DFT results

Ca₆P₃F in Cmc2₁; r²SCAN+rVV10; mean atoms-in-molecules (AIM) charge on Ca: 1.35 e; mean atoms-in-molecules (AIM) charge on P: -2.38 e; mean atoms-in-molecules (AIM) charge on F: -0.95 e
(110)-oriented Rb₂HgSnTe₄ surface in I4̄2m, top layer a half-occupied layer of Rb, then Te; r²SCAN+rVV10; surface energy σ: 0.30 J/m2
RbSO₂F in P2₁/m; r2SCAN; √⟨u_a²⟩ of Rb at 298 K: 0.151 angstrom; rms displacement of Rb along the b axis at 298 K: 0.163 angstrom; rms displacement of Rb along c at 298 K: 0.167 angstrom; √⟨u_a²⟩ of S at 298 K: 0.143 angstrom; rms displacement of S along the b axis at 298 K: 0.171 angstrom; rms displacement of S along c at 298 K: 0.153 angstrom
InSbO₃ in R3m; r2SCAN; energy offset between the first and second valence bands: 0.26 eV